Compound & Space group & Functional & Remark & Result \\
\hline
LaBrCl$_2$ & #6 & r²SCAN & - & conventional cell volume (8 atoms) 226.7 Å³; volume per atom 28.34 Å³ \\
AlB$_3$N$_4$ & #44 & LDA & - & unit-cell volume 160.3 Å³; number of formula units Z 2; volume per atom 10.02 Å³ \\
Sr$_2$TiNbO$_6$ & #123 & r²SCAN & - & cell volume V (10 atoms) 125.7 Å³; volume per atom 12.57 Å³ \\
Pt$_{2}$SSe$_{2}$Te & P3m1 & LDA & - & cell volume V 120.0 Å³; number of formula units Z 1 \\
åkermanite-type Ba$_2$CoGe$_2$O$_7$ & - & r²SCAN & - & unit-cell volume (Z = 2) 391.2 Å³; volume per atom 16.30 Å³ \\
BaZn$_2$As$_2$ & #164 & r²SCAN & - & volume of the unit cell (Z = 1) 120.4 Å³ \\
CSi$_3$ & #5 & GFN1-xTB (tight binding) & - & unit cell volume 258.9 Å³; number of formula units Z 4; volume per atom 16.18 Å³ \\
Mg3ZnSTe3 & R3m & PBEsol & - & cell volume V (hexagonal axes) 697.1 Å³; number of atoms in the cell 24 \\
Sr2Ca3LaTe6 & C2/m & r2SCAN+rVV10 & - & unit-cell volume (24 atoms) 809.0 Å³ \\
Ni$_2$PtPd & #123 & r²SCAN & - & unit cell volume 52.02 Å³; number of atoms in the cell 4 \\
TiMo$_3$ & #123 & PBEsol & - & volume of the unit cell 60.99 Å³; number of formula units Z 1; volume per atom 15.25 Å³ \\
V$_6$MoW$_3$ & #38 & SG4 & - & unit-cell volume 279.7 Å³; number of formula units Z 2; volume per atom 13.98 Å³ \\
Ca3SnN & Pm-3m & r2SCAN+rVV10 & - & cell volume 115.3 Å³; number of atoms in the cell 5 \\
Zr$_{27}$Ti$_{26}$WC$_{54}$ & #2 & r²SCAN & - & conventional cell volume 1254 Å³; number of atoms in the cell 108 \\
YBiMoO6 & Pca21 & r²SCAN & - & volume of the unit cell 495.4 Å³; number of atoms in the cell 36; volume per atom 13.76 Å³ \\
Zr$_3$GeO$_8$ & #115 & PBEsol & - & conventional cell volume 130.6 Å³; number of formula units Z 1 \\
Th3ScPb3Bi & R3m & r²SCAN & - & volume of the conventional unit cell (hexagonal axes, 24 atoms) 775.9 Å³ \\
LuYHg$_2$ & #225 & r²SCAN & - & unit cell volume 393.1 Å³; number of atoms in the cell 16 \\
Tl$_4$BaSnTe$_4$ & #10 & r2SCAN+rVV10 & - & cell volume V (10 atoms) 356.8 Å³; volume per atom 35.68 Å³ \\
NiPd$_3$InBi & #156 & r²SCAN & - & cell volume 101.9 Å³; number of formula units Z 1 \\
Fe2CoGe & F-43m & r²SCAN & - & cell volume V (16 atoms) 184.3 Å³ \\
Co$_2$Ir & #62 & PBE & - & cell volume (12 atoms) 145.9 Å³; volume per atom 12.16 Å³ \\
In3Ga2AlP6 & Pm & PET-OMat-S (machine-learned potential) & - & unit-cell volume (Z = 1) 281.8 Å³ \\
CuMnS$_2$ & #160 & r²SCAN & - & unit-cell volume (hexagonal axes, 12 atoms) 204.5 Å³ \\
Na2ZnO2 & R-3m & HSE06 & - & unit cell volume (hexagonal axes) 225.6 Å³; number of formula units Z 3 \\
HgS & Cmc21 & PBE & - & conventional cell volume 216.2 Å³; number of formula units Z 4; volume per atom 27.03 Å³ \\
InAl5N6 & C2/m & PBE & - & unit cell volume 222.9 Å³; number of formula units Z 2; volume per atom 9.288 Å³ \\
ZrTiPb$_2$ & #51 & PBE & doubtful & volume of the conventional unit cell 186.1 Å³; number of formula units Z 2; volume per atom 23.26 Å³ \\
SiC & I212121 & vdW-DF3-opt2 & - & cell volume V 176.9 Å³; number of formula units Z 8 \\
ordered Ge$_{0.8}$Sn$_{0.2}$ & #44 & GFN1-xTB (tight binding) & - & cell volume V (20 atoms) 514.5 Å³; volume per atom 25.73 Å³ \\
SnSi3O8 & Cmmm & rigid-ion Morse (force field) & - & unit cell volume 220.6 Å³; number of formula units Z 2 \\
Bi$_8$SnGe$_7$Se$_{20}$ & #156 & r2SCAN+rVV10 & - & unit cell volume 946.8 Å³; number of formula units Z 1 \\